DFT results

Crystal & Symmetry & Case & Method & Remark & Result \\
\hline
orthorhombic Zn$_3$Ti$_2$O$_7$ & Cmc2$_1$, no. 36 & mobile holes (h⁺) & HSE06 with spin–orbit coupling & - & thermopower at 600 K for a doping level of 1e+18 cm⁻³ 841 uV/K; thermopower at 600 K for a doping level of 1e+19 cm⁻³ 643 uV/K; thermopower at 600 K for a doping level of 1e+20 cm⁻³ 445 uV/K; thermopower at 600 K for a doping level of 1e+21 cm⁻³ 257 uV/K \\
monoclinic Fr$_2$ThO$_3$ & C2/m, no. 12 & - & hybrid DFT (HSE06) & - & calculated VBM–CBM gap 3.73 eV \\
rhombohedral Rb$_4$MgTi$_4$Te$_9$ & R3m, no. 160 & - & DFT (r2SCAN) & - & total magnetic moment per atom 0.00 Bohr magnetons per atom \\
CsAl3(Se2O5)3(SeO3)2 & P-62c & - & DFT (r2SCAN) & - & m$_n$* parallel to the (001) plane 7.7 m_e; electron effective mass along c 3.5 m_e \\
Mg4TeO7 & R3 & - & DFT (r2SCAN) & - & formation energy from the elements -1.52 eV/atom \\
monoclinic BaLa$_3$Mn$_4$O$_{10}$ & Cc, no. 9 & - & r²SCAN+U & - & distance to the convex hull 34 meV per atom; crystal density 5.94 g/cm³ \\
triclinic KNa$_4$Ca$_4$(AsO$_4$)$_4$F & P1, no. 1 & - & DFT (r2SCAN) & - & total magnetic moment per atom 0.00 Bohr magnetons per atom \\
CsBr (110) [Pm$\bar{3}$m] on BaSe (100) [Fm$\bar{3}$m] & - & - & r²SCAN+rVV10 & - & ideal work of separation 0.29 J m-2; shortest interatomic distance across the interface 3.51 angstrom; interface dipole barrier -0.21 eV \\
monoclinic Ba$_2$Y$_3$Te$_6$ & C2/m, no. 12 & - & r²SCAN+rVV10 & metallic, and in good metals electrons carry most of the heat & K/G 1.73; v$_l$ 3.55 km/s; shear sound velocity 2.03 km/s; average sound speed v$_{avg}$ 2.25 km/s; Debye characteristic temperature 201 K; theoretical minimum κ$_L$ 0.38 W/m·K \\
orthorhombic Pb$_2$CdUO$_8$ & Pmmm, no. 47 & - & DFT (r2SCAN) & - & Fröhlich coupling constant for electrons 1.61; electron Fröhlich polaron binding energy E$_{pol}$ 86.3 meV; electron large-polaron effective mass 0.934 m_e; Fröhlich α$_h$ 2.46; large hole polaron binding energy 138.2 meV; effective mass of the large hole polaron 3.317 m_e \\
orthorhombic Au$_2$Ag & Immm, no. 71 & - & BEEF-vdW & - & frequency of the lowest Γ-point optical mode (negative values denote imaginary frequencies) 61.85 1/cm \\
orthorhombic Th$_2$Ru$_2$Pb & Cmmm, no. 65 & - & DFT (r2SCAN) & - & nearest-neighbour Ru–Pb distance 2.80 angstrom; nearest-neighbour Th–Ru distance 2.80 angstrom \\